Simulation summary

Q: What does r2SCAN give for tetragonal Pt3MgCa2Ge4 in P-4m2, tetragonal?
A: The cell volume V is 192.4 Å³ and the number of atoms in the cell is 10.